Calculated properties

According to PET-OMat-S (machine-learned potential), tetragonal Hf4N3 (I4/mmm, tetragonal) has a cell volume of 185.8 Å³, a number of atoms in the cell of 14 and a volume per atom of 13.27 Å³.